First-principles data

Task: estimate the r2SCAN with HSE06 band edges result for F on O's site in Sr6Y2Al4O15 (C2) (site 4c at 0.07 0.61 0.69, in the growth that favours it most) (remark: further charges may be stable).
Answer: formation energy with Fermi level in mid gap -0.91 eV

Q: What does r2SCAN with HSE06 band edges give for antisite Se on the Zn sublattice in ordered ZnSe0.25S0.75 (P-43m) (in the growth that favours it most)?
A: The formation energy with Fermi level in mid gap is 2.18 eV.

Q: What does r2SCAN with HSE06 band edges give for N incorporated on the S sublattice in barium copper sulfur fluoride (P4/nmm) (in the growth that favours it most)?
A: The formation energy with Fermi level in mid gap is 3.63 eV.

Task: estimate the r2SCAN with HSE06 band edges result for Dy on Ge's site in GeSiS4 (I-4) (in the growth that favours it most) (remark: further charges may be stable).
Answer: formation energy with Fermi level in mid gap 1.82 eV

Q: What does r2SCAN+rVV10 with HSE06 band edges give for Cd vacancy in CdAlSbTe (R3m) (in the growth that favours it most) (remark: further charges may be stable)?
A: The formation energy with Fermi level in mid gap is 0.94 eV.

Task: estimate the r2SCAN with HSE06 band edges result for antisite S on the N sublattice in Zn4P6N12S (I-43m) (in equilibrium with the phases into which the crystal would decompose).
Answer: formation energy with Fermi level in mid gap 3.02 eV

Task: estimate the r2SCAN with HSE06 band edges result for Cl incorporated on the O sublattice in dicalcium aluminate (Fmmm) (site 16n at 0.22 0 0.11, in the growth that favours it most) (remark: further charges may be stable).
Answer: formation energy with Fermi level in mid gap 2.23 eV

Q: What does r2SCAN with HSE06 band edges give for N on P's site in LaAs2P3 (P21/m) (site 2e at 0.28 0.25 0.93, in the growth that favours it most)?
A: The formation energy with Fermi level in mid gap is 1.38 eV.

Q: What does r2SCAN+rVV10 with HSE06 band edges give for Er incorporated on the Te sublattice in Sn2TeSe6 (C2/m) (in the growth that favours it most)?
A: The formation energy with Fermi level in mid gap is 0.63 eV.

Q: What does r2SCAN with HSE06 band edges give for a vacancy on the Ge sublattice in PtGeSe (Pca2_1) (in the growth that favours it most)?
A: The formation energy with Fermi level in mid gap is 1.34 eV.

Task: estimate the r2SCAN with HSE06 band edges result for antisite S on the Ge sublattice in Ag2BeGeS4 (I-4) (in the growth that favours it most).
Answer: formation energy with Fermi level in mid gap 2.59 eV

Task: estimate the r2SCAN with HSE06 band edges result for antisite Zr on the Cu sublattice in Na2Cu2ZrS4 (C2/m) (in the growth that favours it most) (remark: further charges may be stable).
Answer: formation energy with Fermi level in mid gap 2.39 eV

Task: estimate the r2SCAN with HSE06 band edges result for Cl incorporated on the O sublattice in In6TeO12 (R-3) (site 18f at 0.02 0.22 0.4, in the growth that favours it most).
Answer: formation energy with Fermi level in mid gap 1.36 eV

Q: What does r2SCAN with HSE06 band edges give for a vacancy on the Se sublattice in Cu2HgSnSe3S (Cm) (site 4b at 0.14 0.24 0.77, in the growth that favours it most)?
A: The formation energy with Fermi level in mid gap is 0.81 eV.

Q: What does r2SCAN with HSE06 band edges give for a Li interstitial defect in CaCl2-type platinum dioxide (in equilibrium with the phases into which the crystal would decompose) (remark: further charges may be stable)?
A: The formation energy with Fermi level in mid gap is 1.29 eV.

Q: What does r2SCAN with HSE06 band edges give for a H interstitial defect in X1-YSO (in the growth that favours it most)?
A: The formation energy with Fermi level in mid gap is 1.25 eV.